We ran DFT (r2SCAN) on Mo2O5 (space group I-4) and found that its density is 4.94 g/cm³, its energy above competing phases is 35 meV/atom, its cohesive energy is 5.72 eV/atom and its states at Fermi level is 0.24 per eV per atom.
When MgZrPd2Cu2Al2 (space group P-4m2) is calculated with DFT (r2SCAN), the field gradient Vzz (Mg) is 0.28 ×10²¹ V/m², the field gradient's asymmetry (Mg) is 0.00, the quadrupole coupling size (Mg) is 1.34 MHz, the highest NQR line (Mg) is 0.402 MHz, the field gradient Vzz (Zr) is -3.05 ×10²¹ V/m² and the field gradient's asymmetry (Zr) is 0.00.